Calculated properties

At the r2SCAN level, Mn3Fe (Cmcm, orthorhombic) shows an imaginary dielectric function ε2 (interband only) at 3 eV of 19 and an imaginary dielectric function ε2 (interband only) at 5 eV of 7.0.